DFT results

orthorhombic Ba$_2$Mn$_3$As$_4$ (Ibam) by r²SCAN => conventional cell volume (36 atoms) 883.8 Å³
trigonal Li$_2$MgHfNb$_2$W$_3$O$_{18}$ (P3) by HSE06 => conventional cell volume 321.0 Å³, number of atoms in the cell 27
monoclinic HgBe$_7$Te$_8$ (Pm) by r²SCAN+rVV10 => conventional cell volume 382.4 Å³, number of formula units Z 1
hexagonal ZrFe$_3$Ge$_2$ (P6/mmm) by r²SCAN => conventional cell volume 87.66 Å³, number of formula units Z 1
rhombohedral Pb$_2$SeBr$_2$ (R-3m) by SCAN+rVV10 => conventional cell volume (hexagonal axes) 487.4 Å³, number of formula units Z 3
tetragonal HfPd$_2$Al (P4/mmm) by PBEsol => conventional cell volume (4 atoms) 62.38 Å³
Y3Al4 (Immm) by r²SCAN => conventional cell volume (14 atoms) 322.8 Å³
tetragonal RaAl$_2$F$_8$ (I-42m) by r²SCAN => conventional cell volume (22 atoms) 315.9 Å³
TaNb3Si4C8 (I-4m2) by PBEsol => conventional cell volume (32 atoms) 391.4 Å³
triclinic BaLaCuRuO$_6$ (P1) by r²SCAN => conventional cell volume (Z = 1) 126.9 Å³, volume per atom 12.69 Å³
Ti3MoPt (Cmcm) by PET-MAD-S 1.6 (machine-learned potential) => conventional cell volume 316.3 Å³, number of formula units Z 4
monoclinic NbSeS (Pm) by r²SCAN+D3(BJ) => conventional cell volume (Z = 2) 125.7 Å³
tetragonal Sr$_2$MnTaO$_6$ (I4/m) by r²SCAN+U+rVV10 => conventional cell volume (20 atoms) 247.8 Å³
orthorhombic GdCoGe$_3$ (Cmmm) by r²SCAN => conventional cell volume (Z = 4) 361.9 Å³
tetragonal MgHgS$_2$ (P-4m2) by PET-OMat-S (machine-learned potential) => conventional cell volume 99.66 Å³, number of formula units Z 1, volume per atom 24.91 Å³
orthorhombic PaCoGa$_2$ (Cmcm) by r²SCAN => conventional cell volume (16 atoms) 268.0 Å³
triclinic CuNiMn$_6$O$_{12}$ (P1) by r²SCAN => conventional cell volume 193.2 Å³, number of formula units Z 1
monoclinic BiSbS$_3$ (C2) by WC => conventional cell volume (20 atoms) 475.3 Å³
hexagonal Mg$_3$La$_3$NiPd$_2$ (P-62m) by PBEsol => conventional cell volume (Z = 1) 203.5 Å³
rhombohedral Cd$_2$SnSiO$_6$ (R3) by PBEsol => conventional cell volume (hexagonal axes) 350.4 Å³, number of formula units Z 3
delafossite CuCrO$_2$ by RPBE => conventional cell volume (hexagonal axes) 137.2 Å³, number of formula units Z 3
monoclinic ScInN$_2$ (C2/m) by SevenNet-l3i5 (machine-learned potential) => conventional cell volume (24 atoms) 296.6 Å³
monoclinic Sc$_5$Al$_2$P$_7$ (C2/m) by PET-OMAD-S (machine-learned potential) => conventional cell volume 493.7 Å³, number of formula units Z 2
rhombohedral SrBiMnFeO$_6$ (R3) by r²SCAN+U => conventional cell volume (hexagonal axes) 353.1 Å³, number of atoms in the cell 30